V₂HfF₈ (C2/m), 300 K by r2SCAN+U → median mean free path of heat-carrying phonons 26 nm, v_median of heat-carrying phonons 2.5 km/s, median τ of heat-carrying phonons 8.7 ps
CuAlGeS4 (I-4), at 300 K by r2SCAN → median mean free path of heat-carrying phonons 140 nm, v_median of heat-carrying phonons 2.9 km/s, median τ of heat-carrying phonons 39 ps